DFT results

cubic Cs2MgSnBr6 (space group Fm-3m) | r2SCAN+rVV10 | ΔE_hull 23 meV/atom | E_coh 3.18 eV per atom | calculated density 4.28 g/cm^3 | formation energy E_f calculated with spin–orbit coupling (SOC) -1.604 eV per atom
monoclinic CeP2 (cerium diphosphide) (space group P2_1/c) | r2SCAN meta-GGA | ΔHf -1.21 eV per atom
orthorhombic La2Mg4IrCu (space group Amm2) | r2SCAN meta-GGA | rigidity modulus 24.2 GPa | Young's modulus of elasticity 63.7 GPa | Poisson ratio (ν) 0.32 | calculated density 5.67 g/cm^3 | modulus of hydrostatic compression 57.4 GPa | AU 2.4
cobalt blue (CoAl2O4) | derived from the RPA on the spins' coupling (on r2SCAN+U's orbitals) | RPA stabilization energy of the lowest antiferro- or ferrimagnetic order over FM 7.9 meV per magnetic atom